First-principles data

At the r2SCAN+U level, Mg5NiO6 (space group C2/m, #12) (absolute temperature 300 K) shows a lattice thermal conductivity (a) of 28 W/(m K), a lattice thermal conductivity (b) of 26 W/(m K) and a lattice thermal conductivity (c) of 27 W/(m K).
At the r2SCAN+rVV10 level, CsAuPSeS2 (space group C2/m, #12) (absolute temperature 600 K) shows a lattice thermal conductivity (a) of 0.50 W/(m K), a lattice thermal conductivity (b) of 0.47 W/(m K) and a lattice thermal conductivity (c) of 0.98 W/(m K).
According to r2SCAN+rVV10, Gd2Cl3 (space group C2/m, #12) (absolute temperature 300 K) has a lattice thermal conductivity (a) of 2.3 W/(m K), a lattice thermal conductivity (b) of 5.5 W/(m K) and a lattice thermal conductivity (c) of 2.0 W/(m K).
According to r2SCAN, Ba3Ga(BO3)3 (space group R-3, #148) (absolute temperature 300 K) has a lattice thermal conductivity (a) of 2.7 W/(m K), a lattice thermal conductivity (b) of 2.7 W/(m K) and a lattice thermal conductivity (c) of 3.7 W/(m K).
At the r2SCAN level, ordered ZnSe0.2S0.8 (space group I-4m2, #119) (absolute temperature 600 K) shows a lattice thermal conductivity of 7.8 W/(m K), an isotopically pure lattice thermal conductivity of 8.0 W/(m K), a lattice thermal conductivity in 100 nm grains of 3.9 W/(m K), a lattice thermal diffusivity of 3.9 mm²/s, an isochoric heat capacity of 2.01 MJ/(m³ K) and a heat capacity weighted anharmonic linewidth percent of frequency of 4.0.
According to r2SCAN+U, Cr2O(PO4) (space group C2/c, #15) (absolute temperature 600 K) has a lattice thermal conductivity of 3.1 W/(m K), an isotopically pure lattice thermal conductivity of 3.1 W/(m K), a lattice thermal conductivity in 100 nm grains of 2.8 W/(m K), a lattice thermal diffusivity of 0.96 mm²/s, an isochoric heat capacity of 3.25 MJ/(m³ K) and a heat capacity weighted anharmonic linewidth percent of frequency of 4.2.
According to r2SCAN+U, MnHfO3 (space group R-3) (at 300 K) has a lattice thermal conductivity (a) of 6.9 W/(m K), a lattice thermal conductivity (b) of 6.9 W/(m K) and a lattice thermal conductivity (c) of 5.7 W/(m K).
According to r2SCAN, stannite-type Cu2MgSnS4 (absolute temperature 300 K) has a lattice thermal conductivity (a) of 6.0 W/(m K), a lattice thermal conductivity (b) of 6.0 W/(m K) and a lattice thermal conductivity (c) of 5.4 W/(m K).
At the r2SCAN+U level, CoVO4 (space group Cmcm, #63) (absolute temperature 600 K) shows a lattice thermal conductivity (a) of 15 W/(m K), a lattice thermal conductivity (b) of 14 W/(m K) and a lattice thermal conductivity (c) of 17 W/(m K).
At the r2SCAN level, Al2CS (space group I-42d) (at 300 K) shows a lattice thermal conductivity (a) of 62 W/(m K), a lattice thermal conductivity (b) of 62 W/(m K) and a lattice thermal conductivity (c) of 69 W/(m K).
According to r2SCAN+rVV10, InSiTe (space group R-3m, #166) (absolute temperature 600 K) has a lattice thermal conductivity (a) of 8.7 W/(m K), a lattice thermal conductivity (b) of 8.7 W/(m K) and a lattice thermal conductivity (c) of 0.91 W/(m K).
According to r2SCAN, La2ThS5 (space group Pnma) (at 600 K) has a lattice thermal conductivity (a) of 1.2 W/(m K), a lattice thermal conductivity (b) of 1.5 W/(m K) and a lattice thermal conductivity (c) of 1.3 W/(m K).
At the r2SCAN level, MoSi2-type OsAl2 (absolute temperature 600 K) shows a lattice thermal conductivity of 11 W/(m K), an isotopically pure lattice thermal conductivity of 11 W/(m K), a lattice thermal conductivity in 100 nm grains of 7.5 W/(m K), a lattice thermal diffusivity of 3.8 mm²/s, an isochoric heat capacity of 2.88 MJ/(m³ K) and a heat capacity weighted anharmonic linewidth percent of frequency of 1.7.
At the r2SCAN+U+rVV10 level, NiSO4 (space group P21/m) (at 600 K) shows a lattice thermal conductivity of 3.0 W/(m K), an isotopically pure lattice thermal conductivity of 3.0 W/(m K), a lattice thermal conductivity in 100 nm grains of 2.6 W/(m K), a lattice thermal diffusivity of 0.97 mm²/s, an isochoric heat capacity of 3.11 MJ/(m³ K) and a heat capacity weighted anharmonic linewidth percent of frequency of 4.2.
At the r2SCAN+U level, InCr(BO3)2 (space group R-3) (at 300 K) shows a lattice thermal conductivity of 21 W/(m K), an isotopically pure lattice thermal conductivity of 21 W/(m K), a lattice thermal conductivity in 100 nm grains of 10 W/(m K), a lattice thermal diffusivity of 8.0 mm²/s, an isochoric heat capacity of 2.66 MJ/(m³ K) and a heat capacity weighted anharmonic linewidth percent of frequency of 0.72.
At the r2SCAN level, SrCa4(PO4)3F (space group P63) (at 600 K) shows a lattice thermal conductivity of 1.1 W/(m K), an isotopically pure lattice thermal conductivity of 1.1 W/(m K), a lattice thermal conductivity in 100 nm grains of 1.1 W/(m K), a lattice thermal diffusivity of 0.38 mm²/s, an isochoric heat capacity of 2.88 MJ/(m³ K) and a heat capacity weighted anharmonic linewidth percent of frequency of 7.6.